Calculated properties

[PET-OMat-S (machine-learned potential)] NiPtSi4Zr2 (Pm, monoclinic): unit cell volume (8 atoms) = 128.6 Å³
[GGA-PBE] ordered AlP0.5As0.5 (R3m, rhombohedral): unit-cell volume (hexagonal axes, 12 atoms) = 266.6 Å³, volume per atom = 22.22 Å³
[r²SCAN] In2Nb2Ti (R-3m, rhombohedral): cell volume (hexagonal axes, Z = 3) = 287.1 Å³
[GGA-PBE] tungsten carbide (P63/mmc, hexagonal): conventional cell volume = 42.51 Å³, number of atoms in the cell = 4
[PET-OMat-S (machine-learned potential)] BaNi3 (R-3m, rhombohedral): volume of the unit cell (hexagonal axes, Z = 3) = 236.0 Å³
[r²SCAN] Cs2Cu3O4 (R-3m, rhombohedral): unit-cell volume (hexagonal axes) = 494.1 Å³, number of atoms in the cell = 27
[r²SCAN] AgLi8 (I4/mmm, tetragonal): volume of the unit cell = 338.9 Å³, number of formula units Z = 2, volume per atom = 18.83 Å³
[r²SCAN+rVV10] AsAuBi2 (R-3m, rhombohedral): volume of the conventional unit cell (hexagonal axes, 12 atoms) = 307.4 Å³, volume per atom = 25.62 Å³